First-principles data

compound & space group & system & functional & remark & result & experiment \\
\hline
Mg6SiO8 & Fm-3m, no. 225 & electrons as charge carriers & r²SCAN + SOC & - & Seebeck coefficient at 600 K and a carrier concentration of 1e+18 cm⁻³ -464 μV K⁻¹; Seebeck coefficient at 600 K and a carrier concentration of 1e+19 cm⁻³ -270 μV K⁻¹; Seebeck coefficient at 600 K and a carrier concentration of 1e+20 cm⁻³ -104 μV K⁻¹ & - \\
ordered Mg0.5Zn0.5O & Pna21, no. 33 & - & r2SCAN & - & max. EO coefficient rij 3.27 pm/V; max. electro-optic FOM (n³r) 20.7 pm/V; largest n³r divided by the dielectric constant along the field 2.70 pm/V & - \\
rhombohedral Ga2O3 (0001) grown on Ni (111) & - & - & r²SCAN+rVV10 & an idealized interface; this method failed its lab check & inverse areal capacitance of the interface with ions held fixed -1.6 m²/F; clamped-ion EOT penalty -0.5 angstrom & - \\
Ba3PN & Pmc21, no. 26 & - & r²SCAN+rVV10 shifted to the HSE06 gap & - & calculated E_onset − Eg 0.15 eV; energy at which direct absorption first reaches 10 per micrometre 2.59 eV; optical absorption coefficient for vertical transitions at a wavelength of 589 nm 2.3 per μm; ideal solar cell efficiency for a 0.5 μm thick absorber with direct absorption only 23.7 % & - \\
Sn4PbSe5 & I4/m, no. 87 & - & LDA & - & formation enthalpy -0.5 eV per atom & - \\
In2Se2S & C2/m, no. 12 & - & r²SCAN+rVV10 & - & band center ε_3p − E_VBM of occupied S states -2.25 eV & - \\
Ti5VC6 & C2/m, no. 12 & compare: elements & LDA & - & volume V calculated within the local density approximation (LDA) 9.46 Å3/atom; energy of formation ΔEf (DFT-LDA) -0.875 eV per atom & - \\
La2SnSe & I41/amd, no. 141 & - & r²SCAN+rVV10 & - & volume 32 Å3/atom & - \\
C7H6N2O2S & Pna21, no. 33 & - & HSE06 & - & calculated Eg (direct) 2.43 eV; calculated energy gap including spin-orbit interaction 2.43 eV & - \\
Sr3TeS2 & P-3m1, no. 164 & temperature: 600 K & r²SCAN+rVV10 & - & third-order force as a percentage of the second-order force for classical thermal displacements 27; percent of heat-carrying phonon scattering due to four-phonon processes 14; percentage of κ_lat carried by phonon coherences 6 & - \\
Ga3AsSe3 & Cm, no. 8 & - & HSE06 + SOC & - & undoped electrical conductivity over relaxation time at 900 K 0.0024 ×10¹⁸ per Ω m s & - \\
Hf2WTiO8 & Immm, no. 71 & - & HSE06 & - & maximum local spin moment 1.015 μB & - \\
Ti3MoIn2 & Cmmm, no. 65 & - & r2SCAN & - & electronic density of states at the Fermi level N(EF) 0.36 per eV per atom & - \\
Na14Mn2O9 & P-3, no. 147 & - & r²SCAN+U & - & elastic stiffness constant C11 102 GPa; elastic stiffness constant C12 33.1 GPa; elastic stiffness constant C13 38.5 GPa; elastic stiffness constant C33 92.9 GPa; elastic stiffness constant C44 34.2 GPa; elastic stiffness constant C14 0.0 GPa & - \\
CuSi2O5 & C2/m & - & r²SCAN+U+rVV10 & - & theoretical density 2.88 g/cm³; formation energy ΔEcp relative to the most competing phases 67 meV/atom & - \\
Hf2ZrPtAu2Al3 & Amm2, no. 38 & - & r2SCAN & - & elastic stiffness constant C44 68.7 GPa; elastic stiffness constant C55 105 GPa; elastic stiffness constant C66 104 GPa & - \\
Ba2ZnGa7 & P-4m2, no. 115 & - & r2SCAN & - & unscreened free-carrier plasma energy ħω_p 3.97 eV; smallest principal Drude plasma energy ħω_p 2.79 eV; lowest bulk plasmon energy 12.03 eV; solar absorptance αs (opaque) 39 %; visible light transmittance of a 10 nm film 18 %; hyperbolic bandwidth 0.00 eV & - \\
LiVO2(TeO3) & P212121, no. 19 & - & r2SCAN & - & formation enthalpy -2.0 eV per atom & - \\
Ca3(BO3)2 & Pnnm, no. 58 & - & r2SCAN & - & formation enthalpy -3.1 eV per atom & Ca3(BO3)2 (R-3c): formation enthalpy = -3429.1 kJ/mol (298 K) \\
LaAsO4 & I41/amd, no. 141 & (310) facet & r2SCAN & - & surface energy γ 0.7 J/m2 & - \\
TaNb2Se2S4 & P3m1, no. 156 & - & r²SCAN+rVV10 & - & net magnetization 0.3 μB/atom & - \\
MgAl2GeO6 & P-3m1, no. 164 & - & HSE06+D3 & - & calculated bandgap energy 1.7 eV & - \\
Y3Rh2Cu & P4/mmm, no. 123 & - & r2SCAN & - & modulus of elasticity in shear 32.9 GPa; E 88.9 GPa; Poisson ratio (ν) 0.35; theoretical density 7.32 g/cm³; inverse volume compressibility 98.3 GPa; AU 0.21 & - \\
Ba2Ti3Nb4O18 & P21/c, no. 14 & - & HSE06 & - & calculated Eg (direct) 4.44 eV; calculated energy gap including spin-orbit interaction 4.35 eV & - \\
La8GaBi5 & I-4 & - & r²SCAN+rVV10 & - & volume 34 Å3/atom & - \\
Eu2OsH6 & Fm-3m & - & r2SCAN & - & B/G 1.79; longitudinal sound velocity 3.59 km s⁻¹; transverse sound velocity 2.03 km s⁻¹; average speed of sound 2.26 km s⁻¹; Debye temperature 296 K; κph,min 0.82 W m-1 K-1 & - \\
C7H13CoN6 & P21/m, no. 11 & - & r²SCAN+rVV10 & - & formation enthalpy -0.1 eV per atom & - \\
K2Te3 & Pnma, no. 62 & As_Te center, 4c site (0.38, 0.25, 0.19), most favorable growth conditions for this defect & r²SCAN+rVV10 with HSE06 band edges & further charges may be stable & ΔEf(q = 0) with the Fermi energy at the VBM 0.48 eV; ΔEf(q = -1) with the Fermi energy at the VBM 1.41 eV & - \\
Cd4AsSe2I & I-42m, no. 121 & (100) facet, 15.6 Å thick film & optPBE-vdW & - & VBM depth below vacuum 5.2 eV & - \\
NiC4N6 & P42/mnm & - & r2SCAN & - & formation enthalpy 0.3 eV per atom & - \\
V3Rh & Pm-3n & - & r2SCAN & - & bulk resistivity at room temperature 23 μΩ cm & - \\
Hg3Mg6Se4S2Te3 & Cm, no. 8 & - & HSE06 & - & calculated bandgap energy 1.1 eV & - \\